| Crystal | Symmetry | Case | Theory | Remark | Result | measured |
|---|---|---|---|---|---|---|
| NbRh3 | P63/mmc | - | r2SCAN | - | spectral reflectance R(λ) at 450 nm 69 %; spectral reflectance R(λ) at 550 nm 62 %; spectral reflectance R(λ) at 633 nm 57 %; spectral reflectance R(λ) at 650 nm 57 % | - |
| orthorhombic CoTeO3 (cobalt(II) tellurite) | Pnma | (001) surface plane, 10.5 Å thick film | r2SCAN+rVV10 | not the ground state; doubtful: it includes the strain energy of another functional's geometry | γ_surf 0.8 J/m2 | - |
| rhombohedral Ba3Rh7B2 | R-3m | - | r2SCAN | - | partial DOS of Ba 5d states at E_F per eV and Ba atom 0.24; partial DOS of Rh 4d states at E_F per eV and Rh atom 0.63; partial DOS of B 2p states at E_F per eV and B atom 0.18 | - |
| Rb3Ho2TmO6 | C2/m | - | r2SCAN | - | electron effective mass m* 0.57 mₑ | - |
| Ca4GaSn3 | Pmm2 | - | r2SCAN | - | interband imaginary permittivity ε″ at 3 eV 12; interband imaginary permittivity ε″ at 5 eV 6.1 | - |
| berndtite (stannic sulfide) | P-3m1 | freestanding sheet, layer number N = 1 | PBEsol+D3 | - | calculated energy band gap 1.4 eV | SnS2 (P-3m1): band gap = 2.27 eV (monolayer) |
| tetragonal Ca2Ru2GeSi | P4mm | - | r2SCAN | - | η_Q(Si) 0.00 | - |
| tetragonal Rb2NaMnF6(100) | I4/mmm | 11.7 Å thick film | PBEsol | - | magnetic moment per atom 0.4 Bohr magnetons per atom | - |
| triclinic C22H22CoN4O6 | P-1 | - | r2SCAN+rVV10 | - | principal component of the electric field gradient at the cobalt site -12.4 ×10²¹ V/m²; η_Q(Co) 0.93; magnitude of C_Q(Co) 126 MHz; highest ν_NQR(Co) 24.6 MHz | - |
| tetragonal Al3PAs2 | I-4m2 | - | r2SCAN | - | lowest q = 0 optical phonon frequency ν_opt (minus sign if imaginary) 101.2 cm^-1 | - |
| orthorhombic CuPdRh2O6 | Cmmm | - | r2SCAN+U | - | plasma frequency ω_p 1.59 eV; r.m.s. Fermi speed 2.01 ×10⁵ m/s; ρλ 43.0 ×10⁻¹⁶ Ω m²; minimum plasma frequency 0.73 eV; maximum plasma energy ħω_p 2.45 eV; product of bulk resistivity and mean free path (ρ_0λ) along the optimal axis 19.2 ×10⁻¹⁶ Ω m² | - |
| monoclinic YbMgF4 | C2/c | - | r2SCAN | - | number of electrons in occupied 5d states per Yb atom 0.7; centroid of the occupied Yb 5d PDOS (E_F = 0) -9.46 eV; number of electrons in occupied 4f states per Yb atom 13.8; centroid of the occupied Yb 4f PDOS (E_F = 0) -0.07 eV; number of electrons in occupied 2p states per F atom 5.7; centroid of the occupied F 2p PDOS (E_F = 0) -9.01 eV | - |
| cubic Sc6Ti7Ni16 | Fm-3m | - | r2SCAN | - | real relative permittivity (n² − k²) at 633 nm 3.7; Im(ε) at 633 nm 28 | - |
| La2PdO4 | P4/ncc | - | r2SCAN shifted to the HSE06 gap | - | n_∞ 2.15; ε_inf 4.63; refractive index at 589 nm 2.22; optical anisotropy Δn in the long-wavelength limit 0.050; birefringence at a wavelength of 589 nm 0.056; Abbe number V_d 21 | - |
| TiZr2S5Se | Cm | -2.25% biaxial strain in the (001) plane | PET-OMAD-S+D3(BJ) (machine-learned potential) | - | volume per atom 19 Å³/atom | - |
| KGdP4O12 | C2/c | - | r2SCAN | - | mean vibrational wavenumber of the K sublattice 100 cm^-1; mean vibrational wavenumber of the Gd sublattice 134 cm^-1; mean vibrational wavenumber of the P sublattice 641 cm^-1; mean vibrational wavenumber of the O sublattice 526 cm^-1 | - |
| monoclinic La2Pt2Au3 | C2/m | - | r2SCAN | - | dip position in the reflection spectrum 570 nm; reflectivity at the bottom of the spectral dip 43 % | - |
| monoclinic RbNdSiSe4 | P21/m | - | r2SCAN+rVV10 | 4f levels left out | distance to the convex hull 0.0 meV/atom; crystal density 4.68 g/cm3 | - |
| orthorhombic ScSbO4 | Cmmm | 300 K | r2SCAN | - | size of cubic forces relative to harmonic forces in per cent for classical thermal motion 13; Γ_4ph as a percentage of Γ_total for heat-carrying phonons 4; off-diagonal contribution to lattice thermal conductivity in percent 1 | - |
| ZnSe | F-43m | H migration by the interstitial mechanism, zinc-blende, charge -1 | r2SCAN | - | energy barrier for three-dimensional migration 1.11 eV | - |
| tetragonal ZnBeSe2 | I-42d | P-for-Se substitution | r2SCAN, against HSE06's band edges | - | E_A − E_V for P 0.77 eV; energy separation between the deepest defect level and the nearest band edge 0.77 eV | - |
| monoclinic Hf2V3Si4 | P21/c | - | r2SCAN | - | 46 component of the elastic stiffness tensor in Voigt notation -2.6 GPa | - |
| monoclinic LaY3O6 | C2 | - | r2SCAN | - | ratio of bulk to shear moduli (K/G) 2.42; speed of sound (longitudinal) 6.38 km/s; transverse acoustic velocity 3.29 km/s; average speed of sound 3.68 km/s; Debye characteristic temperature 437 K; minimum lattice contribution to the thermal conductivity 1.1 W/m·K | - |
| trigonal Pd3AuInSn | P3m1 | - | LDA | - | density of states within about 0.2 eV of the Fermi energy 0.417 states/eV per atom | - |